{"compound": "Ta4NbB6", "space_group": "Cmmm, No. 65", "method": "r2SCAN meta-GGA", "unit cell volume (22 atoms) [Å³]": 234.7}
{"compound": "Na2Al2Si3O10", "space_group": "C2", "method": "r2SCAN meta-GGA", "unit cell volume (Z = 4) [Å³]": 1027}
{"compound": "WTeO6", "space_group": "P21/c, No. 14", "method": "r2SCAN meta-GGA", "unit cell volume [Å³]": 197.1, "number of formula units Z": 2}
{"compound": "YAuTe2", "space_group": "Pnnm", "method": "r2SCAN+rVV10", "unit cell volume (8 atoms) [Å³]": 245.1}
{"compound": "CsRbHg3In", "space_group": "R3m, No. 160", "method": "r2SCAN meta-GGA", "unit cell volume (hexagonal axes, 18 atoms) [Å³]": 612.4}
{"compound": "Ca2Au2Ag3", "space_group": "C2/m", "method": "BEEF-vdW", "unit cell volume (Z = 2) [Å³]": 325.5}
{"compound": "AcScMgGe2", "space_group": "I-4m2, No. 119", "method": "r2SCAN meta-GGA", "unit cell volume (Z = 2) [Å³]": 241.2}
{"compound": "Al2AsSb", "space_group": "P-4m2, No. 115", "method": "DFT (PBEsol)", "unit cell volume [Å³]": 104.0, "number of atoms in the cell": 4, "volume per atom [Å³]": 26.01}